Computed values

At the r2SCAN meta-GGA level, magnesium platinum silicide (Mg₄Pt₇Si₆) [Im-3m] shows a bulk modulus K of 161 GPa. According to LAK, SnCu₂S₂Se [Imm2] (remark: doubtful: the gap is so narrow that the bands may be crossed or inverted) has a calculated direct gap Eg,dir of 0.056 eV.